HfTi2InC (space group P4/mmm) by r²SCAN => Drude plasma energy ħΩ_p 2.71 eV, root-mean-square Fermi velocity 2.97 ×10⁵ m/s, product of resistivity and mean free path 21.1 ×10⁻¹⁶ Ω m², minimum plasma frequency 2.68 eV, maximum plasma frequency 2.78 eV, ρ × λ (best axis) 21.0 ×10⁻¹⁶ Ω m²
Ca2AuZn2P3 (space group P6_3/mmc) by HSE06 => calculated E_g^dir 0.07 eV, calculated electronic band gap E_g with SOC included 0.00 eV
CsMoO2(NO3)3 (space group C2) by r²SCAN => avg. Bader vol. (Cs) 37.2 Å^3, avg. Bader vol. (Mo) 9.8 Å^3, avg. Bader vol. (N) 5.9 Å^3, avg. Bader vol. (O) 16.2 Å^3
Ra2LaMoO6 (space group C2/m) by r2SCAN+U => EFG V_zz (Mo) 6.07 ×10²¹ V/m², asymmetry parameter of the electric field gradient at Mo 0.09, Mo NQCC (absolute value) 3.23 MHz, max. NQR freq. (Mo) 0.967 MHz
Pnma Ca2SiO4(010) on P63/mmc AgCoO2(0001) by r2SCAN+rVV10 => interfacial work of separation 1.99 J/m^2, shortest interatomic distance across the interface 2.15 angstrom, interface dipole potential step ΔV -2.13 eV
AgHg2BS4(110) (space group Pmn2_1), BS-terminated, with S beneath by r²SCAN => outward displacement of the outermost S atoms relative to the slab centre 0.07 angstrom, outward displacement of the outermost B atoms relative to the slab centre -0.63 angstrom
Na3TlY2O6 (space group C2/m) by r2SCAN shifted to the HSE06 gap => photon energy at which the direct absorption coefficient reaches 1 μm⁻¹ 3.67 eV, calculated onset energy in excess of the band gap E_g 0.30 eV, photon energy at which the direct absorption coefficient reaches 10 μm⁻¹ 3.97 eV, direct absorption coefficient at 589 nm 0.00 per μm, ideal solar cell efficiency η (thickness L = 0.5 μm, direct absorption) 0.7 %
alpha-SrCN2 (space group Pnma) by r²SCAN => specific heat capacity at constant volume c_V (T = 298 K) 0.546 J/(g K)
K3Pb2PaTe6 (space group C2/m) by r2SCAN+rVV10 => average Bader charge of K 0.79 e, average Bader charge of Pb 0.80 e, average Bader charge of Pa 1.94 e, average Bader charge of Te -0.99 e
C9H9Br3N2O3 (space group P-1) by r2SCAN+rVV10 => splitting of the top two valence bands 0.00 eV
Hf2Pt2AlSb (space group I-42d) by HSE06 + spin-orbit coupling => intrinsic electrical conductivity in the a direction divided by the relaxation time at 600 K 4.3e-05 ×10¹⁸ per Ω m s, intrinsic electrical conductivity in the a direction divided by the relaxation time at 900 K 0.0047 ×10¹⁸ per Ω m s, σ_cc/τ at zero doping and T = 600 K 3.6e-05 ×10¹⁸ per Ω m s, σ_cc/τ at zero doping and T = 900 K 0.0039 ×10¹⁸ per Ω m s
amorphous As17Ag10S73 by r2SCAN+rVV10 (remark: a learned potential made the glass) => specific mass 3.19 g/cm³
Ti2In5 (space group P4/mbm), (310) surface, ending in In over Ti by r²SCAN => γ_surf 1.05 J/m^2
SrMgB2O5 (space group P2_1/c), Tb replacing Sr by r2SCAN with HSE06 band edges (remark: 4f levels left out) => (+/−) defect level above the top of the valence band 5.42 eV, (+/−) defect level below the bottom of the conduction band 1.20 eV
Ca2CuF8 (space group C2/m) by r²SCAN => E(VB) − E(VB−1) in the spin channel of the valence-band maximum 0.00 eV
SrV2O6 (space group Pnma), at a temperature of 600 K by r²SCAN => heat-carrier mean free path (median) 3.7 nm, median velocity of the phonons responsible for heat conduction 2.7 km/s, median lifetime of heat-carrying phonons 1.9 ps
SrMoF5 (space group C2/c) by r2SCAN+U => avg. Bader vol. (Sr) 17.5 Å^3, avg. Bader vol. (Mo) 12.9 Å^3, avg. Bader vol. (F) 15.5 Å^3
6H-GaAs(21-30) by r2SCAN+rVV10 => γ_surf 0.90 J/m^2 [expt.: GaAs (zinc-blende, F-43m): surface energy 0.86 J/m² ((110) face)]
NaYNiH6 (space group F-43m) by r²SCAN => optical reflectivity R at 450 nm 30 %, optical reflectivity R at 550 nm 20 %, optical reflectivity R at 633 nm 23 %, optical reflectivity R at 650 nm 27 %
amorphous Ge15Te35Se50 by r2SCAN+rVV10 (remark: a learned potential made the glass; this method failed its lab check; its conductivities tend to be low) => thermal conductivity at 600 K from Allen-Feldman theory 0.126 W/m·K
BaMgAg4In2 (space group R-3m) by r²SCAN => ρλ product along the least favorable axis 34.7 ×10⁻¹⁶ Ω m²
C8H7FO3 (space group C2) by r2SCAN+rVV10 => m_e* 1.20 m_0
Cu2C5NH4SBr (space group Pc) by HSE06 => ion-clamped dielectric constant 3.82, index of refraction 1.96, birefringence 0.267, sub-bandgap reflectance 0.105, electronic dipole polarizability 21.0 Å³ per formula unit
Fr2AuAsCl6 (space group Fm-3m) by r2SCAN+rVV10 shifted to the HSE06 gap => static refractive index n(0) 2.55, ion-clamped dielectric constant 6.51, n(589 nm) 3.53, photon energy at which the direct absorption coefficient reaches 1 μm⁻¹ 2.24 eV, calculated onset energy in excess of the band gap E_g 1.43 eV, photon energy at which the direct absorption coefficient reaches 10 μm⁻¹ 2.24 eV